Computed values

When Ti6RhBi2 in P-62m is calculated with r2SCAN (remark: With all its spins parallel, the crystal lies 20 meV per spin above this order in r2SCAN, which is far less than in the model. So its spins don't follow the model, and none of these values can be relied on), the paramagnetic Curie temperature θ<sub>p</sub> is -371 K. We ran r²SCAN+rVV10 on Cu3SbTe4 in I-42m and found that its density of states at the Fermi energy including spin-orbit interaction is 0.23 per eV per atom. We ran HSE06 on Se vacancy in Zn4SeS3 in P-43m and found that its trap level E<sub>t</sub> − E<sub>v</sub> (0/2+) is 1.53 eV, its trap depth E<sub>c</sub> − E<sub>t</sub> (0/2+) is 1.53 eV, its trap level E<sub>t</sub> − E<sub>v</sub> (−/0) is 2.81 eV, its trap depth E<sub>c</sub> − E<sub>t</sub> (−/0) is 0.25 eV, its trap level E<sub>t</sub> − E<sub>v</sub> (2−/−) is 2.88 eV and its trap depth E<sub>c</sub> − E<sub>t</sub> (2−/−) is 0.18 eV. When Ca<sub>3</sub>GeS<sub>4</sub> in Pmm2, orthorhombic is calculated with r²SCAN+SOC, the bandgap (r2SCAN, SOC included) is 1.32 eV. When VCr14Mn in Cmmm is calculated with r²SCAN+SOC, the V orbital moment for magnetization along the c axis is -0.016 μB. When F-43m BP(110) on P21/c Bi2O3(11-1) is calculated with r²SCAN+rVV10 with HSE06 band edges, the barrier height for holes going from BP to Bi<sub>2</sub>O<sub>3</sub> is 1.30 eV. When delafossite CuRhO2 in R-3m (temperature: 300) is calculated with Boltzmann equation in r²SCAN+U, the average lattice thermal conductivity at room temperature (r2SCAN+U) is 73.1 W/m-K, the lattice thermal conductivity along the least conductive direction at room temperature (BTE, r2SCAN+U) is 68.36 W/m-K, the ratio of maximum to minimum directional lattice thermal conductivity at room temperature from the Boltzmann transport equation with r2SCAN+U is 1.10, the mean relative phonon linewidth at room temperature (BTE, r2SCAN+U) is 0.66 % and the wave-like tunneling fraction of the lattice thermal conductivity at room temperature from the Boltzmann transport equation with r2SCAN+U is 0.09 %. When La<sub>3</sub>AsS<sub>6</sub> in Cmc2<sub>1</sub>, orthorhombic is calculated with r²SCAN and r²SCAN+rVV10, the ε<sub>s</sub> is 13.4.